Q: What does r²SCAN+rVV10 give for RbCuCrTe2S in P21/m, monoclinic?
A: The spin polarization of the current is 8 %.